At the r2SCAN level, LaPdSi<sub>3</sub> (lanthanum palladium silicide) in I4mm shows a ρ<sub>ph</sub>(300 K) along the best-conducting direction (r2SCAN) of 16.42 μΩ cm, a resistivity anisotropy ρ<sub>max</sub>/ρ<sub>min</sub> (r2SCAN) of 3.41, a Ziman resistivity ρ<sub>e</sub>-ph at T = 77 K (r²SCAN) of 2.91 μΩ cm, a r2SCAN relative temperature coefficient of the electron-phonon resistivity, d(ln ρ)/dT, at 300 K of 0.379 % per K, a Drude relaxation time at 300 K (r2SCAN) of 10.0 fs and an unscreened plasma frequency ω<sub>p</sub> from the r²SCAN functional of 4.76 eV.

At the r2SCAN level, RbNbO<sub>3</sub> (rubidium niobate) in Cmcm shows a density ρ of 3.06 g/cm^3, an energy above the convex hull of competing phases of 106 meV per atom and an energy of cohesion of 5.76 eV/atom.